DFT results

tetragonal Sr-Mg-Au compound SrMgAu (P4/nmm, No. 129) by DFT-r2SCAN (remark: metallic, and in good metals electrons carry most of the heat) → K/G 2.80, speed of longitudinal sound waves 3.13 km/s, transverse elastic wave velocity vt 1.54 km/s, average elastic wave velocity vm 1.73 km/s, Debye temperature θD 172 K, glass limit of κ_lat 0.39 W/m-K
BaRhSn (P213) by DFT-r2SCAN (remark: metallic, and in good metals electrons carry most of the heat) → K/G 5.87, speed of longitudinal sound waves 3.04 km/s, transverse elastic wave velocity vt 1.13 km/s, average elastic wave velocity vm 1.29 km/s, Debye temperature θD 123 K, glass limit of κ_lat 0.31 W/m-K
tetragonal Ni6InSi (nickel indium silicide) (P4/mmm, No. 123) by DFT-r2SCAN (remark: metallic, and in good metals electrons carry most of the heat) → K/G 2.39, speed of longitudinal sound waves 5.89 km/s, transverse elastic wave velocity vt 3.05 km/s, average elastic wave velocity vm 3.42 km/s, Debye temperature θD 451 K, glass limit of κ_lat 1.3 W/m-K
triclinic AgCrF6 (silver chromium fluoride) (P-1, No. 2) by r²SCAN+U+rVV10 → K/G 2.18, speed of longitudinal sound waves 3.78 km/s, transverse elastic wave velocity vt 2.01 km/s, average elastic wave velocity vm 2.25 km/s, Debye temperature θD 289 K, glass limit of κ_lat 0.81 W/m-K
tetragonal Ta-Rh-Al compound TaRh5Al4 (P4/mmm, No. 123) by DFT-r2SCAN (remark: metallic, and in good metals electrons carry most of the heat) → K/G 1.83, speed of longitudinal sound waves 6.32 km/s, transverse elastic wave velocity vt 3.56 km/s, average elastic wave velocity vm 3.96 km/s, Debye temperature θD 493 K, glass limit of κ_lat 1.3 W/m-K
hexagonal Pt3CrO8 (platinum chromium oxide) (P6_3mc, No. 186) by DFT-r2SCAN → K/G 2.07, speed of longitudinal sound waves 5.09 km/s, transverse elastic wave velocity vt 2.76 km/s, average elastic wave velocity vm 3.08 km/s, Debye temperature θD 405 K, glass limit of κ_lat 1.2 W/m-K
orthorhombic C4H4CuN3O3 (Pnma, No. 62) by r²SCAN+rVV10 → K/G 1.93, speed of longitudinal sound waves 4.28 km/s, transverse elastic wave velocity vt 2.37 km/s, average elastic wave velocity vm 2.64 km/s, Debye temperature θD 365 K, glass limit of κ_lat 1.1 W/m-K
cubic Ba8Y3Pt4O18 (barium yttrium platinum oxide) (Pm-3m, No. 221) by DFT-r2SCAN (remark: metallic, and in good metals electrons carry most of the heat) → K/G 2.30, speed of longitudinal sound waves 4.96 km/s, transverse elastic wave velocity vt 2.60 km/s, average elastic wave velocity vm 2.91 km/s, Debye temperature θD 331 K, glass limit of κ_lat 0.83 W/m-K
Sr2InAl7 (P-4m2) by DFT-r2SCAN (remark: metallic, and in good metals electrons carry most of the heat) → K/G 1.83, speed of longitudinal sound waves 5.28 km/s, transverse elastic wave velocity vt 2.97 km/s, average elastic wave velocity vm 3.30 km/s, Debye temperature θD 345 K, glass limit of κ_lat 0.77 W/m-K
Sc6Au5In (Immm) by DFT-r2SCAN (remark: metallic, and in good metals electrons carry most of the heat) → K/G 2.91, speed of longitudinal sound waves 4.05 km/s, transverse elastic wave velocity vt 1.97 km/s, average elastic wave velocity vm 2.21 km/s, Debye temperature θD 243 K, glass limit of κ_lat 0.61 W/m-K
tetragonal Pd-Cu-Al compound Pd4CuAl5 (P4/mmm, No. 123) by DFT-r2SCAN (remark: metallic, and in good metals electrons carry most of the heat) → K/G 2.69, speed of longitudinal sound waves 5.75 km/s, transverse elastic wave velocity vt 2.86 km/s, average elastic wave velocity vm 3.21 km/s, Debye temperature θD 397 K, glass limit of κ_lat 1.1 W/m-K
Sc3CoAl (C2/m) by DFT-r2SCAN (remark: metallic, and in good metals electrons carry most of the heat) → K/G 2.10, speed of longitudinal sound waves 5.59 km/s, transverse elastic wave velocity vt 3.01 km/s, average elastic wave velocity vm 3.36 km/s, Debye temperature θD 374 K, glass limit of κ_lat 0.90 W/m-K
monoclinic Fe-Ni compound Fe7Ni3 (C2/m, No. 12) by DFT-r2SCAN (remark: metallic, and in good metals electrons carry most of the heat) → K/G 2.72, speed of longitudinal sound waves 5.83 km/s, transverse elastic wave velocity vt 2.90 km/s, average elastic wave velocity vm 3.25 km/s, Debye temperature θD 428 K, glass limit of κ_lat 1.3 W/m-K; vs observed: Fe0.7Ni0.3 (alloy, fcc, Fm-3m): longitudinal speed of sound = 4.65 km/s (polycrystal, 298 K, austenitic, 30% Ni, ultrasonic), transverse speed of sound = 2.69 km/s (polycrystal, 298 K, austenitic, 30% Ni, ultrasonic)
monoclinic Sr-Ag-Zn compound Sr3AgZn (P2_1/m, No. 11) by DFT-r2SCAN (remark: metallic, and in good metals electrons carry most of the heat) → K/G 2.46, speed of longitudinal sound waves 2.92 km/s, transverse elastic wave velocity vt 1.50 km/s, average elastic wave velocity vm 1.68 km/s, Debye temperature θD 152 K, glass limit of κ_lat 0.30 W/m-K
tetragonal Sr-Au-Zn-Ga compound SrAu2ZnGa (I-4m2, No. 119) by DFT-r2SCAN (remark: metallic, and in good metals electrons carry most of the heat) → K/G 4.54, speed of longitudinal sound waves 3.18 km/s, transverse elastic wave velocity vt 1.31 km/s, average elastic wave velocity vm 1.48 km/s, Debye temperature θD 159 K, glass limit of κ_lat 0.42 W/m-K
hexagonal Sc6GaSb2 (scandium gallium antimonide) (P-62m, No. 189) by DFT-r2SCAN (remark: metallic, and in good metals electrons carry most of the heat) → K/G 1.74, speed of longitudinal sound waves 5.33 km/s, transverse elastic wave velocity vt 3.04 km/s, average elastic wave velocity vm 3.38 km/s, Debye temperature θD 355 K, glass limit of κ_lat 0.79 W/m-K
monoclinic Lu3Y13O24 (lutetium yttrium oxide) (C2, No. 5) by DFT-r2SCAN → K/G 2.25, speed of longitudinal sound waves 6.45 km/s, transverse elastic wave velocity vt 3.41 km/s, average elastic wave velocity vm 3.81 km/s, Debye temperature θD 463 K, glass limit of κ_lat 1.2 W/m-K
orthorhombic Y-Pt-Bi compound Y5PtBi2 (Pnma, No. 62) by r²SCAN+rVV10 (remark: metallic, and in good metals electrons carry most of the heat) → K/G 1.82, speed of longitudinal sound waves 3.78 km/s, transverse elastic wave velocity vt 2.13 km/s, average elastic wave velocity vm 2.37 km/s, Debye temperature θD 232 K, glass limit of κ_lat 0.48 W/m-K
orthorhombic Ba3As2O (Pbam, No. 55) by r²SCAN+rVV10 → K/G 1.72, speed of longitudinal sound waves 3.59 km/s, transverse elastic wave velocity vt 2.05 km/s, average elastic wave velocity vm 2.28 km/s, Debye temperature θD 222 K, glass limit of κ_lat 0.46 W/m-K
tetragonal Sc2FeRuRh4B2 (P4/mbm, No. 127) by DFT-r2SCAN (remark: metallic, and in good metals electrons carry most of the heat) → K/G 1.92, speed of longitudinal sound waves 6.52 km/s, transverse elastic wave velocity vt 3.62 km/s, average elastic wave velocity vm 4.03 km/s, Debye temperature θD 509 K, glass limit of κ_lat 1.4 W/m-K
tetragonal Ta-Fe-Ru compound Ta5Fe4Ru (P4/mmm, No. 123) by DFT-r2SCAN (remark: metallic, and in good metals electrons carry most of the heat) → K/G 2.60, speed of longitudinal sound waves 4.91 km/s, transverse elastic wave velocity vt 2.48 km/s, average elastic wave velocity vm 2.78 km/s, Debye temperature θD 338 K, glass limit of κ_lat 0.92 W/m-K
tetragonal Mg-Hf-Pt compound Mg2HfPt9 (P4/mmm, No. 123) by DFT-r2SCAN (remark: metallic, and in good metals electrons carry most of the heat) → K/G 2.31, speed of longitudinal sound waves 4.41 km/s, transverse elastic wave velocity vt 2.31 km/s, average elastic wave velocity vm 2.59 km/s, Debye temperature θD 309 K, glass limit of κ_lat 0.81 W/m-K
tetragonal Ba8AuSb5 (barium gold antimonide) (I-4, No. 82) by r²SCAN+rVV10 → K/G 1.69, speed of longitudinal sound waves 3.03 km/s, transverse elastic wave velocity vt 1.74 km/s, average elastic wave velocity vm 1.94 km/s, Debye temperature θD 168 K, glass limit of κ_lat 0.31 W/m-K
rhombohedral SrSnS3 (strontium tin sulfide) (R-3, No. 148) by r²SCAN+rVV10 → K/G 2.95, speed of longitudinal sound waves 4.68 km/s, transverse elastic wave velocity vt 2.26 km/s, average elastic wave velocity vm 2.54 km/s, Debye temperature θD 256 K, glass limit of κ_lat 0.59 W/m-K
orthorhombic Ca3GaP3 (calcium gallium phosphide) (Pnma, No. 62) by DFT-r2SCAN → K/G 1.53, speed of longitudinal sound waves 5.88 km/s, transverse elastic wave velocity vt 3.47 km/s, average elastic wave velocity vm 3.85 km/s, Debye temperature θD 404 K, glass limit of κ_lat 0.89 W/m-K
OsGa2 (Fddd) by DFT-r2SCAN → K/G 1.87, speed of longitudinal sound waves 5.17 km/s, transverse elastic wave velocity vt 2.89 km/s, average elastic wave velocity vm 3.22 km/s, Debye temperature θD 396 K, glass limit of κ_lat 1.0 W/m-K